Calculated properties

## Cs$_{2}$TeSe$_{2}$ [Cmc2$_{1}$]
r2SCAN+rVV10 results
mean atomic volume: 38 A^3/atom

## GaNi$_{14}$Ti [P4/mmm]
r²SCAN results
plasma energy ħω_p: 3.36 eV
rms electron group velocity at E$_{F}$: 2.11 ×10⁵ m/s
resistivity–mean free path product (ρλ): 12.9 ×10⁻¹⁶ Ω m²
minimum unscreened plasma frequency: 2.84 eV
max. plasma freq.: 3.59 eV
figure of merit ρλ along the optimal transport axis: 12.0 ×10⁻¹⁶ Ω m²

## BaSnBiTaO6 [Cm, monoclinic]
evGW0@PBEsol results
computed min. direct gap: 3.848 eV

## NiPtF6 [Fm-3m]
r2SCAN+U results
avg. spin mag. moment per Ni (own + induced): 2 μB

## rhodium metal [Pm$\bar{3}$m]
r²SCAN results
net magnetization: 0.0 μB per atom

## BaPtZn2Sn [I4mm]
r²SCAN results
average Bader charge of Ba: 1.29 e
average Bader charge of Pt: -1.23 e
average Bader charge of Zn: 0.16 e
average Bader charge of Sn: -0.37 e

## barium tritelluride [P$\bar{4}$2$_{1}$m]
r2SCAN+rVV10 results
principal component of the electric field gradient at the barium site: -1.55 ×10²¹ V/m²
(V$_{xx}$ − V$_{yy}$)/V$_{zz}$ at the Ba site: 0.00
magnitude of the Ba quadrupole coupling constant: 8.83 MHz
Ba NQR frequency ν$_{NQR}$ (highest line): 4.41 MHz

## Ca3MnBr2Cl6 [C2/m]
r2SCAN+U+rVV10 results
occupation n_3d per Mn atom: 5.2
band center ε_3d − E$_{VBM}$ of occupied Mn states: -2.64 eV
occupation n_4p per Br atom: 5.7
band center ε_4p − E$_{VBM}$ of occupied Br states: -1.37 eV
occupation n_3p per Cl atom: 5.7
band center ε_3p − E$_{VBM}$ of occupied Cl states: -1.97 eV

## Zr$_{2}$CTe [P6$_{3}$/mmc]
r²SCAN results
DOS at E$_{F}$ with SOC: 0.21 per eV per atom

## Ta$_{5}$Nb$_{3}$ [P4/mmm]
r²SCAN results
remark: doubtful: two programs disagree under PBEsol
real refractive index (589 nm): 2.244
imaginary refractive index (589 nm): 2.274

## Pt$_{5}$CoFe$_{2}$ [Pbam]
r²SCAN results
minimum iron–platinum bond distance d$_{min}$: 2.63 Å
minimum cobalt–platinum bond distance d$_{min}$: 2.66 Å

## OsYH$_{6}$ [R$\bar{3}$m]
r²SCAN results
D$_{calc}$: 6.938 g cm⁻³
mean distance to the closest neighbouring atom: 1.787 Å
lattice parameter a: 4.565 Å
lattice constant c: 11.35 Å
Y-site bond length averaged over the 12 nearest neighbours: 2.500 Å

## Pt$_{4}$MnLa$_{2}$Si$_{3}$ [P$\bar{4}$m2]
r²SCAN results
E$_{form}$: -1.1 eV per atom

## Ga$_{4}$Pd$_{3}$TiY$_{2}$ [P$\bar{4}$m2]
r²SCAN results
occupation n_4s per Ga atom: 1.2
occupied Ga 4s band centre relative to E$_{F}$: -6.63 eV
occupation n_4p per Ga atom: 2.3
occupied Ga 4p band centre relative to E$_{F}$: -2.65 eV

## Cu3Au8Zn2 [Cmmm]
r²SCAN results
unscreened free-carrier plasma energy ħω_p: 6.50 eV
minimum Drude plasma frequency over polarization directions: 6.35 eV
plasmonic quality factor −ε$_{1}$/ε$_{2}$ at 633 nm: 1.8
solar-weighted absorptance of an optically thick sample: 23 %
visible light transmission (VLT) through a 10 nm film: 39 %
hyperbolic bandwidth: 0.00 eV

## ZnIr$_{3}$Ti$_{2}$ [P4/mmm]
r²SCAN results
volume-normalised absorption cross-section of a small spherical particle in water over 400–700 nm: 9.6 μm²/μm³
volume-normalised absorption cross-section of a small spherical particle in water over 700–1350 nm: 3.9 μm²/μm³

## Ag$_{3}$Fe$_{3}$O$_{4}$ [R$\bar{3}$m]
PBEsol+DMFT results
remark: not the ground state
computed energy gap: 0.0 eV

## Hf3O3N2 [Cm], Al on Hf's site, site 2a at 0.73 0 0.88
HSE06 results
trap level E$_{t}$ − E$_{v}$ (-/0): 0.99 eV
trap depth E$_{c}$ − E$_{t}$ (-/0): 3.55 eV

## hexagonal niobium diboride
PET-OMat-S (machine-learned potential) results
lowest ω$_{opt}$(Γ) (< 0 if imaginary): 406.4 cm-1

## ZnMn [P4/nmm]
r²SCAN results
density of states at the Fermi level: 0.40 per eV per atom

## AgCaO$_{2}$ [Cmme]
HSE06 results
computed energy gap: 0.0 eV

## In$_{2}$Sr$_{3}$Ge [Cmcm]
r²SCAN results
mean atomic volume: 34 A^3/atom

## ZnCdS$_{2}$ [P3m1]
r²SCAN results
strongest IR peak position: 234 cm-1
intensity of the strongest IR band: 554 km/mol
total IR intensity: 1099 km/mol
highest polar longitudinal optical phonon frequency: 340 cm-1

## MoK$_{2}$OF$_{5}$ [I4mm]
HSE06 results
lowest ω$_{opt}$(Γ) (< 0 if imaginary): -65.02 cm-1

## UNbO5 [Pbcm]
r²SCAN results
net magnetization: 0.0 μB per atom

## Ru$_{3}$Ti$_{2}$Zr [P4/mmm]
r²SCAN results
E$_{form}$: -0.8 eV per atom

## Cd$_{5}$ZnSe$_{3}$Te$_{3}$ [Pm]
r²SCAN results
mean atomic volume: 31 A^3/atom

## YSc2Rh [Immm]
r²SCAN results
real permittivity ε′ at 633 nm: -2.4
imaginary part of the relative permittivity at 633 nm: 16

## PdRu$_{6}$Ta$_{5}$ [Immm]
r²SCAN results
real permittivity ε′ at 633 nm: 20
imaginary part of the relative permittivity at 633 nm: 31

## AgLa$_{2}$O$_{4}$ [P2$_{1}$/c]
r²SCAN results
remark: the magnetic order is undecided
maximum local magnetic moment: 0.39 μB
magnetisation μ$_{0M}$: 0.11 T
E(lowest non-FM order) − E(FM): -1 meV per magnetic atom

## La$_{3}$Ba$_{4}$F$_{17}$ [P1]
HSE06 results
computed minimum direct energy gap: 8.28 eV
computed band gap with SOC: 8.22 eV

## A-type lanthana, V$_\text{O}$–Si$_\text{La}$ complex
PBE0 results
trap level E$_{t}$ − E$_{v}$ (2+/3+): 4.16 eV
trap level E$_{t}$ − E$_{v}$ (+/2+): 4.39 eV
trap level E$_{t}$ − E$_{v}$ (-/+): 5.04 eV